r²SCANh gives Cd₇PtMg₈Si₁₆P₃₂ (space group P-4) a unit cell volume of 1327 Å³, a number of formula units Z of 1 and a volume per atom of 20.73 Å³. DFT (PBEsol) predicts that Cu2CdGeS2Te2 (space group Fmm2) has a unit cell volume (32 atoms) of 747.6 Å³.